With r²SCAN, we obtain for Ca2 Li4 Mg1 N6 Si2 [C2/m] a volume of the conventional unit cell of 320.4 Å³ and a number of atoms in the cell of 30.
With PBE, we obtain for I1 Rb1 Se4 [F4̄3m] a volume of the conventional unit cell (24 atoms) of 1164 Å³ and a volume per atom of 48.51 Å³.
Calculations on Ga4N3P [Imm2] with PBE+D3(BJ) yield a volume of the conventional unit cell of 217.8 Å³, a number of formula units Z of 2 and a volume per atom of 13.62 Å³.
Calculations on SrCuScF6 [P1] with r²SCAN yield a volume of the conventional unit cell of 979.2 Å³ and a number of formula units Z of 8.
Calculations on B6 Na3 O13 V1 [P2₁2₁2₁] with rVV10 yield a volume of the conventional unit cell of 983.5 Å³ and a number of formula units Z of 4.
Calculations on Ag1 Au2 Fr1 K2 Sb2 [C2/m] with r²SCAN yield a volume of the conventional unit cell (16 atoms) of 527.3 Å³.
With r2SCAN+rVV10, we obtain for Hf1 O5 Si1 Sr1 [C2/c] a volume of the conventional unit cell (Z = 4) of 423.0 Å³.
Calculations on Ge1 Si1 [I4̄m2] with r²SCAN yield a volume of the conventional unit cell of 67.54 Å³ and a number of formula units Z of 2.
Calculations on Al5 Ni1 Rh4 [P4/m] with PBEsol yield a volume of the conventional unit cell (Z = 1) of 128.9 Å³ and a volume per atom of 12.89 Å³.
With r2SCAN+U+rVV10, we obtain for Cl5 Mg1 Mn3 N1 [P1̄] a volume of the conventional unit cell of 383.6 Å³ and a number of atoms in the cell of 20.
With MS-PBEl, we obtain for As2 Ba1 La1 Pd2 [P3̄m1] a volume of the conventional unit cell of 145.7 Å³, a number of formula units Z of 1 and a volume per atom of 24.29 Å³.
With r²SCAN, we obtain for Cu2 La1 Mg2 [I4/mmm] a volume of the conventional unit cell (10 atoms) of 210.7 Å³.
With EAM (force field), we obtain for Co3 Fe1 [Pm3̄m] a volume of the conventional unit cell (Z = 1) of 45.07 Å³.
With PBE, we obtain for Ge1 Pd2 Si1 [Pmn2₁] a volume of the conventional unit cell of 126.7 Å³ and a number of formula units Z of 2.
With BEEF-vdW, we obtain for LaMg5 [F-43m] a volume of the conventional unit cell of 630.1 Å³ and a number of formula units Z of 4.
With r²SCAN, we obtain for Ge1 O6 Pb1 Ti2 [P4mm] a volume of the conventional unit cell of 132.4 Å³ and a number of atoms in the cell of 10.